{"compound": "Hf₂Sc₄CuAu", "space_group": "Pmmm", "system": "superlattice period 2 + 2", "method": "r2SCAN", "mean bond length at the Au site for 12-fold coordination [Å]": 3.014}